With EAM (force field), we obtain for Pd2 Ta5 [I4/mmm] a volume of the unit cell (14 atoms) of 245.3 Å³ and a volume per atom of 17.52 Å³.

With r²SCAN, we obtain for Ni1 Pd1 Si1 [P-62m] a volume of the unit cell of 113.4 Å³ and a number of atoms in the cell of 9.

With PBEsol, we obtain for Mn1 Sb2 [I4/mcm] a volume of the unit cell of 236.7 Å³, a number of atoms in the cell of 12 and a volume per atom of 19.73 Å³.

Calculations on Hf3Ru3BiAs2 [P3] with MACE-MPA-0 (machine-learned potential) yield a volume of the unit cell (9 atoms) of 158.3 Å³.

With PBE, we obtain for σ-Ta2Al a volume of the unit cell of 515.7 Å³ and a number of atoms in the cell of 30.

With LDA+U, we obtain for As1 Ca1 Cl1 Hg1 [R-3m] a volume of the unit cell (hexagonal axes, 24 atoms) of 558.5 Å³ and a volume per atom of 23.27 Å³.

Calculations on Hg3 Mg3 S4 Te2 [P3m1] with r²SCAN yield a volume of the unit cell of 332.6 Å³, a number of formula units Z of 1 and a volume per atom of 27.71 Å³.

Calculations on NaRhGeO4 [P4122] with r²SCAN yield a volume of the unit cell of 316.1 Å³ and a number of formula units Z of 4.

Calculations on MgP4 [P21/c] with r²SCAN yield a volume of the unit cell of 197.4 Å³ and a number of atoms in the cell of 10.

Calculations on F1 N2 Sr2 [C2/c] with HSE06 yield a volume of the unit cell of 356.3 Å³ and a number of formula units Z of 4.

With PET-OMat-S (machine-learned potential), we obtain for W2RhAl5 [P4/mmm] a volume of the unit cell (Z = 1) of 121.0 Å³.

Calculations on C1 Mo2 N2 Ti1 [Cm] with r²SCAN yield a volume of the unit cell of 119.8 Å³ and a number of atoms in the cell of 12.

With r²SCAN, we obtain for O3 Si1 Sn1 [P2/c] a volume of the unit cell of 892.2 Å³, a number of formula units Z of 12 and a volume per atom of 14.87 Å³.

With HSE06, we obtain for Hf1 Ir1 Rh1 Sc1 [F-43m] a volume of the unit cell (16 atoms) of 271.7 Å³.

With r²SCAN, we obtain for Ho1 S3 Sc1 [Pnma] a volume of the unit cell (Z = 4) of 421.4 Å³ and a volume per atom of 21.07 Å³.

Calculations on C4 Si3 Ta1 [R3m] with PET-OMAD-S (machine-learned potential) yield a volume of the unit cell (hexagonal axes) of 270.6 Å³ and a number of atoms in the cell of 24.